DFT results

| Crystal | Space group | Theory | Electronic density of states at the Fermi level N(EF) [per eV per atom] |
|---|---|---|---|
| TiRhIrGe | I-4m2 | r2SCAN | 0.18 |
| Zr3NiGe3 | C2/m | r2SCAN | 0.46 |